rhombohedral C$_4$NbSi$_3$ (R3m, no. 160); RPA@r²SCAN; formation energy from the elements: -0.08 eV atom⁻¹